Calculated properties

Crystal	Symmetry	Method	Remark	Result
rhombohedral VSb₂S₆	R3, No. 146	rev-vdW-DF2	-	unit cell volume (hexagonal axes) 616.8 Å³; number of atoms in the cell 27
PbTiN2	P4/nmm	r²SCAN	-	unit cell volume (8 atoms) 115.3 Å³; volume per atom 14.42 Å³
zincblende CdS	-	MS2	-	unit cell volume 202.5 Å³; number of atoms in the cell 8; volume per atom 25.31 Å³
tetragonal Nd₄InSbS₉	P4₃2₁2, No. 96	BLYP	-	unit cell volume 3175 Å³; number of atoms in the cell 120
Fe3Ga	I4/mmm	GGA-PBEsol	not the ground state	unit cell volume 91.16 Å³; number of formula units Z 2
tetragonal CrPd₄Au₃	I4/mmm, No. 139	r²SCAN	-	unit cell volume (Z = 2) 253.7 Å³; volume per atom 15.85 Å³
monoclinic Pb₅Si₃C₄	Pm, No. 6	GGA-PBE	-	unit cell volume (Z = 1) 278.3 Å³
B1-MoN	Fm3̄m, No. 225	GGA-PBEsol	-	unit cell volume 79.18 Å³; number of formula units Z 4
orthorhombic FeNiB₂	Pmc2₁, No. 26	SevenNet-l3i5 (machine-learned potential)	-	unit cell volume 64.88 Å³; number of formula units Z 2
tetragonal NaAlSiS₄	I4̄, No. 82	HSE	-	unit cell volume 320.0 Å³; number of atoms in the cell 14
V3B2	P4/mbm	r2SCAN+D3(BJ)+SOC	-	unit cell volume (Z = 2) 96.20 Å³
tetragonal MgY₂	P4/mmm, No. 123	PET-OMat-S (machine-learned potential)	-	unit cell volume (6 atoms) 176.0 Å³; volume per atom 29.33 Å³
beta-UO₂(OH)₂	-	r2SCAN+rVV10	-	unit cell volume 341.6 Å³; number of formula units Z 4
Zr3Zn	P63/mmc	GGA-PBEsol	-	unit cell volume 158.9 Å³; number of formula units Z 2
rhombohedral RbLiTaNbO₆	R3m, No. 160	LDA	-	unit cell volume (hexagonal axes, 30 atoms) 373.2 Å³
tetragonal Ag₅SbO₄Se	P4/nmm, No. 129	GGA-PBEsol	-	unit cell volume (Z = 2) 366.1 Å³